First-principles data

crystal  space group  case  theory  remark  result
trigonal ZrPtSe2Te2  P3m1, No. 156  -  r²SCAN+D3(BJ)  -  ΔEf -0.86 eV atom⁻¹
neptunite (KNa2LiFe2Ti2Si8O24)  -  -  r²SCAN+U  -  zz component of the K electric-field-gradient tensor in its principal axis system -1.08 ×10²¹ V/m²; EFG asymmetry (K) 0.95; absolute value of the nuclear quadrupole coupling constant of potassium 1.57 MHz; max. NQR freq. (K) 0.898 MHz; zz component of the Li electric-field-gradient tensor in its principal axis system 0.073 ×10²¹ V/m²; EFG asymmetry (Li) 0.06
triclinic Cu2WO4  P-1, No. 2  O(i)  r²SCAN with HSE06 band edges  further charges may be stable  ZPL for capture of a valence-band hole (initial charge state -2) 1.50 eV; dFC (hole capture, initial charge state -2) 0.36 eV; PL band maximum ħω_max for radiative capture of a VBM hole in charge state -2 1.14 eV; emission bandwidth at 300 K for hole capture by a center of charge -2 0.33 eV
cubic NaCl(110)/tetragonal Ga2AsP(100) [zincblende (110)] stack, fit 2  -  -  r²SCAN+rVV10 with HSE06 band edges  -  VBO (NaCl − Ga2AsP) -3.87 eV; CBO (NaCl − Ga2AsP) 1.06 eV
monoclinic Au2ZnSnS3Te  Cm, No. 8  constrained to the Au2CdSnS3Te lattice  DFT (PBEsol)  -  D(E) averaged from about 0.2 eV below to about 0.2 eV above EF 0.273 states/eV per atom
Zr2TaN3  Immm  -  HSE06 hybrid DFT  -  lowest Γ-point phonon frequency excluding acoustic modes (imaginary reported as negative) 58.99 cm-1
orthorhombic NbRh2  Pnma, No. 62  -  r2SCAN meta-GGA  -  L* 81; a* 0.00; b* -1; chroma (C*ab) 1
orthorhombic Er3CrS6  Pnnm, No. 58  T/K = 600  r2SCAN meta-GGA  -  phonon frequency below which 50% of the heat is carried for a grain size of 100 nm 63 cm-1; phonon frequency below which 90% of the heat is carried for a grain size of 100 nm 163 cm-1
tetragonal nickel aluminate  I41/amd, No. 141  Cu(Al), 1 in every 8 substituted  DFT (PBEsol)  -  substitution energy E_sub 6.10 eV
orthorhombic Ca4Pt3Au  Pmm2, No. 25  -  r2SCAN meta-GGA  -  plasma frequency ωp 3.77 eV; Fermi velocity vF (rms) 6.83 ×10⁵ m/s; ρλ 25.1 ×10⁻¹⁶ Ω m²; minimum plasma frequency 2.74 eV; largest intraband plasma frequency 4.56 eV; resistivity × MFP along the best axis 18.9 ×10⁻¹⁶ Ω m²
platinum  -  -  r2SCAN meta-GGA  -  lattice vibrational free energy at 50 K 21 meV/atom; lattice vibrational free energy at 100 K 15 meV/atom; lattice vibrational free energy at 200 K -11 meV/atom; lattice vibrational free energy at 298 K -49 meV/atom; lattice vibrational free energy at 600 K -209 meV/atom; lattice vibrational free energy at 1000 K -480 meV/atom
orthorhombic BaPdAl4  Pmma, No. 51  -  r2SCAN meta-GGA  -  reflectance at 450 nm 59 %; reflectance at 550 nm 53 %; reflectance at 633 nm 53 %; reflectance at 650 nm 53 %